compound  space group  theory  result
Pt2HfGe2  I4/mmm  HSE12s  conventional cell volume 172.8 Å³; number of atoms in the cell 10; volume per atom 17.28 Å³
V6NiPd  Pm-3  OFR2  unit cell volume (8 atoms) 103.4 Å³
Ba2BiNbO6  P4/mmm  GGA-PBE  conventional cell volume 162.6 Å³; number of formula units Z 1; volume per atom 16.26 Å³
InS  R3m  r2SCAN+D3(BJ)  cell volume V (hexagonal axes, Z = 6) 316.5 Å³; volume per atom 26.38 Å³
Zr4SSe7  C2  r2SCAN meta-GGA  cell volume 809.4 Å³; number of formula units Z 2
GaAuCa₂  Amm2  r2SCAN+SOC  cell volume V (Z = 2) 204.9 Å³; volume per atom 25.61 Å³
InVLi₂O₄  P2/m  SevenNet-0 (machine-learned potential)  volume of the unit cell 84.02 Å³; number of formula units Z 1; volume per atom 10.50 Å³
HfMo3C4  Cmmm  HSE06 hybrid DFT  unit cell volume (Z = 2) 169.6 Å³